Computed values

Compound; Space group; Functional; Remark; LiGeP–LiGeAs mixing energy (R3m endmembers as reference) [meV/atom]
Li4Ge4AsP3; R3m; PET-OMat-S (machine-learned potential); doubtful: the cell and its end members may not have kept one structure; 2.607